First-principles data

BiCdO2Br (Amm2) | r2SCAN+D4 | bulk modulus K 57 GPa